Simulation summary

Task: estimate the GGA-PBE result for monoclinic RuNi3Si4 in Pm.
Answer: unit cell volume 100.8 Å³ and number of formula units Z 1

Q: What does GGA-PBE give for ZnO in F-43m?
A: The unit cell volume is 99.27 Å³ and the number of formula units Z is 4.

Q: What does GGA-PBEsol give for TiGaSb in P4/nmm?
A: The unit cell volume (6 atoms) is 112.0 Å³.

Q: What does MACE-MPA-0 (machine-learned potential) give for hexagonal Co2Pt2GaGe in P-6m2?
A: The unit cell volume (6 atoms) is 83.52 Å³.

Q: What does HSE give for orthorhombic Pb5Zr2Ti3O15 (PZT 40/60) in Pmm2?
A: The unit cell volume is 346.0 Å³ and the number of atoms in the cell is 25.

Task: estimate the r2SCAN+D3(BJ)-ATM result for Mo3VSe7Te in Cm.
Answer: unit cell volume (Z = 2) 506.0 Å³

Task: estimate the r²SCAN result for orthorhombic Ba2CuO4 in Fmmm.
Answer: unit cell volume 415.8 Å³, number of atoms in the cell 28 and volume per atom 14.85 Å³

Q: What does r2SCAN+rVV10 give for Th3P4-type Nd3Se4?
A: The unit cell volume (28 atoms) is 703.1 Å³.

Task: estimate the r2SCAN+D3(BJ) result for ZrSe3 in P21/m.
Answer: unit cell volume (Z = 2) 191.6 Å³

Task: estimate the r²SCAN result for orthorhombic Co6Al5Si in Cmmm.
Answer: unit cell volume 268.8 Å³ and number of formula units Z 2

Task: estimate the r2SCAN+rVV10 result for rhombohedral CdIn4Sb4S in R3m.
Answer: unit cell volume (hexagonal axes, 30 atoms) 985.8 Å³

Task: estimate the HSE result for orthorhombic Ba4Pt8As3P in C222.
Answer: unit cell volume 876.0 Å³ and number of formula units Z 2

Q: What does DFT-LDA give for zinc-blende SiGe?
A: The unit cell volume is 166.9 Å³, the number of formula units Z is 4 and the volume per atom is 20.86 Å³.

Q: What does GGA-PBE give for monoclinic Li13Si3 in C2/m?
A: The unit cell volume is 485.4 Å³ and the number of atoms in the cell is 32.

Q: What does r²SCAN give for hexagonal W2Co3Si in P63/mmc?
A: The unit cell volume (Z = 2) is 141.6 Å³ and the volume per atom is 11.80 Å³.

Q: What does r2SCAN+rVV10 give for MgTi3Se6 in P-31m?
A: The unit cell volume is 214.1 Å³ and the number of atoms in the cell is 10.

Task: estimate the r²SCAN result for monoclinic InCu7O4 in C2/m.
Answer: unit cell volume (24 atoms) 341.6 Å³ and volume per atom 14.23 Å³

Task: estimate the SevenNet-l3i5 (machine-learned potential) result for triclinic Zn3AsPO8 in P1.
Answer: unit cell volume (13 atoms) 160.0 Å³ and volume per atom 12.31 Å³

Q: What does MACE-MPA-0 (machine-learned potential) give for monoclinic Mg5CdSe4S2 in Cm?
A: The unit cell volume (24 atoms) is 632.1 Å³ and the volume per atom is 26.34 Å³.

Task: estimate the r²SCAN result for tetragonal Na2CsScF6 in I4/m.
Answer: unit cell volume (20 atoms) 369.4 Å³ and volume per atom 18.47 Å³

Task: estimate the GGA-PBEsol result for Ba2MnGa2O6 in R-3m.
Answer: unit cell volume (hexagonal axes) 470.9 Å³ and number of formula units Z 3

Q: What does HSE give for orthorhombic CdPb4S2Se3 in Imm2?
A: The unit cell volume is 722.0 Å³ and the number of atoms in the cell is 20.

Task: estimate the r2SCAN+U result for tetragonal NaLaCu2O4 in I4/mmm.
Answer: unit cell volume 196.8 Å³ and number of formula units Z 2

Task: estimate the r²SCAN result for hexagonal PtAu5 in P-62m.
Answer: unit cell volume 103.1 Å³ and number of formula units Z 1